DFT results

VZn5 in Cmmm / r2SCAN / magnetic moment per formula unit: 0.00 μB
FeSiP3O11 in R-3c, no. 167 / r2SCAN+U / magnetic moment per formula unit: 0.00 μB
KPbF3 (potassium lead fluoride) in R3c, no. 161 / r2SCAN / magnetic moment per formula unit: 0.00 μB
BaSrFeBiO6 in F-43m, no. 216 / vdW-DF-cx (remark: not the ground state) / magnetic moment per formula unit: 2.95 μB
BaCuTe2O7 in Ama2, no. 40 / r2SCAN / magnetic moment per formula unit: 0.00 μB
intermetallic CoPt8 in I4/mmm, no. 139 / r2SCAN / magnetic moment per formula unit: 4.10 μB
TiCo in Pm-3m / WC / magnetic moment per formula unit: 0.68 μB
PbGeS4 in P21/c, no. 14 / r2SCAN / magnetic moment per formula unit: 0.00 μB
intermetallic CrRh3Zn2 in P4/mmm, no. 123 / SCAN+rVV10 (remark: other calculations of this phase find no net moment) / magnetic moment per formula unit: 2.41 μB
Co2NiAl in Pmmm / PBEsol (remark: another spin order may be lower) / magnetic moment per formula unit: 2.60 μB
CuPS in Pnma / r2SCAN / magnetic moment per formula unit: 0.00 μB
Sr2Cr3As2O2 in I-4m2 / LDA+U (remark: another spin order may be lower) / magnetic moment per formula unit: 3.31 μB
FeCoB2 in Pmc21 / PBE (remark: other calculations of this phase find no net moment) / magnetic moment per formula unit: 1.11 μB
chalcocyanite (CuSO4) / r2SCAN+rVV10 / magnetic moment per formula unit: 0.00 μB
DyFe2Si2 (dysprosium iron silicide) in I4/mmm, no. 139 / PBEsol / magnetic moment per formula unit: 5.32 μB
Sc3Zn4Ga2 in C2/m / r2SCAN / magnetic moment per formula unit: 0.94 μB